Within r2SCAN meta-GGA, SnAg$_{4}$F$_{10}$ (I4/m, No. 87) is found to have a D(E$_{F}$) with spin-orbit interaction of 0.39 per eV per atom. BaPd2PtAs2 (I4/mmm) was studied in r2SCAN meta-GGA, where its D(E$_{F}$) with spin-orbit interaction equals 0.42 per eV per atom. Within r2SCAN meta-GGA, Ti$_{5}$Te (P-62m, No. 189) is found to have a D(E$_{F}$) with spin-orbit interaction of 1.03 per eV per atom. SnRu$_{6}$Hf$_{5}$ (Immm, No. 71) was studied in r2SCAN meta-GGA, where its D(E$_{F}$) with spin-orbit interaction equals 0.07 per eV per atom. Within r2SCAN meta-GGA, Sn$_{4}$Rh$_{3}$NiCa$_{2}$ (P-4m2, No. 115) is found to have a D(E$_{F}$) with spin-orbit interaction of 0.69 per eV per atom. Within r2SCAN meta-GGA, Cu2Au3In (Cmmm) is found to have a D(E$_{F}$) with spin-orbit interaction of 0.30 per eV per atom. Within r2SCAN meta-GGA, Al$_{10}$Ir$_{2}$Y (Cmcm, No. 63) is found to have a D(E$_{F}$) with spin-orbit interaction of 0.30 per eV per atom and a spin-orbit-corrected cohesive energy E$_{coh}$ of 4.67 eV/atom. Ta3Co3N (Fd-3m) was studied in r2SCAN meta-GGA, where its D(E$_{F}$) with spin-orbit interaction equals 0.77 per eV per atom and its spin-orbit-corrected cohesive energy E$_{coh}$ equals 6.38 eV/atom. Al$_{3}$CuIr$_{2}$Y$_{3}$ (P-62m, No. 189) was studied in r2SCAN meta-GGA, where its D(E$_{F}$) with spin-orbit interaction equals 0.49 per eV per atom and its spin-orbit-corrected cohesive energy E$_{coh}$ equals 5.19 eV/atom. Within r2SCAN meta-GGA, Pt$_{3}$V$_{2}$ (I4/mmm, No. 139) is found to have a D(E$_{F}$) with spin-orbit interaction of 0.63 per eV per atom and a spin-orbit-corrected cohesive energy E$_{coh}$ of 5.54 eV/atom. SnZnTi$_{4}$C$_{2}$ (P-6m2, No. 187) was studied in r2SCAN meta-GGA, where its D(E$_{F}$) with spin-orbit interaction equals 0.32 per eV per atom. Within r2SCAN meta-GGA, Ir$_{2}$RhMo (Amm2, No. 38) is found to have a D(E$_{F}$) with spin-orbit interaction of 0.63 per eV per atom. Within r²SCAN+rVV10, HgH2F3 (P21/m) is found to have a D(E$_{F}$) with spin-orbit interaction of 0.03 per eV per atom. Au$_{5}$Sc$_{6}$ (Immm, No. 71) was studied in r2SCAN meta-GGA, where its D(E$_{F}$) with spin-orbit interaction equals 0.70 per eV per atom. Sn$_{4}$Pd$_{3}$MnSr$_{2}$ (P-4m2, No. 115) was studied in r2SCAN meta-GGA, where its D(E$_{F}$) with spin-orbit interaction equals 0.49 per eV per atom. PtFeW$_{2}$ (P4/mmm, No. 123) was studied in r2SCAN meta-GGA, where its D(E$_{F}$) with spin-orbit interaction equals 0.48 per eV per atom and its spin-orbit-corrected cohesive energy E$_{coh}$ equals 6.21 eV/atom.